Simulation summary

According to DFT-r2SCAN, Hf2Zr2Pb2C3 in P-3m1 has a density ρ of 10.50 g cm⁻³, an energy above the convex hull of competing phases of 59 meV atom⁻¹, a cohesive energy of 6.64 eV atom⁻¹ and a density of states at the Fermi energy of 0.28 per eV per atom.